r2SCAN predicts that tetragonal Ni2SnY4Zn [I4/mcm] has a density of 5.79 g/cm³, an energy above competing phases of 43 meV/atom, a cohesive energy of 4.33 eV/atom and a states at Fermi level of 0.79 per eV per atom.
PET-OMAD-S (machine-learned potential) predicts that delafossite CuO2Sc [R-3m] has a lowest optical phonon at the zone centre (negative if imaginary) of 116.3 cm⁻¹.